Computed values

Within PBEsol, NbCu (space group Pmmn) is found to have a Hill-averaged Poisson ratio of 0.368, a longitudinal acoustic velocity (polycrystalline average) of 5.247 km s⁻¹, a speed of sound (shear waves, polycrystal) of 2.396 km s⁻¹ and an elastic-constant Debye temperature T<sub>D</sub> of 327.5 K.
TaPt (space group Pm-3m) was studied in LDA, where its heat of formation equals -0.29 eV atom⁻¹.
Within r²SCAN, Ti<sub>2</sub>Fe<sub>2</sub>Rh<sub>2</sub>AlGa (space group P-4m2) is found to have a G<sub>VRH</sub> of 128.0 GPa, an E<sub>VRH</sub> of 320.4 GPa, an elastic stiffness c11 of 386.6 GPa, an elastic stiffness c12 of 125.7 GPa and an elastic stiffness c13 of 132.5 GPa.
K2LiAgF6 (space group Fm-3m) was studied in r²SCAN, where its VB1–VB2 splitting in the spin channel of the VBM equals 0.20 eV.
Within HSE06+SOC, holes in AlGeO<sub>3</sub> (space group P-31m) is found to have a Seebeck coefficient S at T = 600 K and doping concentration 1e+18 cm⁻³ of 583 uV/K, a Seebeck coefficient S at T = 600 K and doping concentration 1e+19 cm⁻³ of 386 uV/K, a Seebeck coefficient S at T = 600 K and doping concentration 1e+20 cm⁻³ of 203 uV/K and a Seebeck coefficient S at T = 600 K and doping concentration 1e+21 cm⁻³ of 101 uV/K.
Co2NiGaN (space group P4/mmm) was studied in r²SCAN, where its mean atomic volume equals 10.4 Å3/atom.
Within r²SCAN, Sc<sub>6</sub>C<sub>2</sub>AsSe<sub>3</sub> (space group C2/m) is found to have a Sc–C nearest-neighbor distance of 2.30 Å, a Sc–As nearest-neighbor distance of 2.62 Å and a Sc–Se nearest-neighbor distance of 2.65 Å.
Within r2SCAN+rVV10, C<sub>6</sub>H<sub>6</sub>O<sub>7</sub> (space group P2<sub>1</sub>2<sub>1</sub>2<sub>1</sub>) is found to have a heat of formation of -0.79 eV atom⁻¹.
Within r²SCAN, PbTc<sub>2</sub>O<sub>6</sub> (space group R-3m) is found to have a plasma frequency ω<sub>p</sub> of 2.88 eV, a root-mean-square Fermi velocity of 4.75 ×10⁵ m/s, a λ × ρ<sub>0</sub> of 29.0 ×10⁻¹⁶ Ω m², a smallest principal plasma frequency of 0.74 eV, a largest intraband plasma frequency of 4.87 eV and a ρ × λ (best axis) of 10.4 ×10⁻¹⁶ Ω m².
Within HSE06+BSE, CH<sub>4</sub>N<sub>2</sub>Te (space group P2<sub>1</sub>/c) is found to have a binding energy E<sub>b</sub> of the lowest-energy direct exciton of 1.500 eV, an excitation energy of the lowest-lying bright excitonic state of 3.128 eV and a refractive index at 589 nm including excitonic effects of 1.989.
perovskite TbCrO<sub>3</sub> was studied in r2SCAN+U, where its mean atomic volume equals 11.0 Å3/atom.
Fe(NH<sub>3</sub>)<sub>2</sub>C<sub>2</sub>O<sub>4</sub> (space group C2/c) was studied in r2SCAN+U+rVV10 shifted to the HSE06 gap, where its computed E<sub>onset</sub> − E<sub>g</sub> equals 0.00 eV, its threshold energy for direct absorption of 10 per micrometer equals 5.79 eV, its direct-transition absorption coefficient α(589 nm) equals 0.00 per μm and its ideal PCE at 0.5 μm absorber thickness (direct transitions only) equals 6.1 %.